{"formula": "K2SrCdSb2", "sg": "Pmc21", "xc": "r2SCAN+rVV10", "average Bader charge of K [e]": 0.72, "average Bader charge of Sr [e]": 1.40, "average Bader charge of Cd [e]": 0.13, "average Bader charge of Sb [e]": -1.49}